Calculated properties

Mg4CuGa5 in I4 by r2SCAN => mean Bader atomic volume of magnesium 7.6 Å^3, mean Bader atomic volume of copper 20.6 Å^3, mean Bader atomic volume of gallium 28.1 Å^3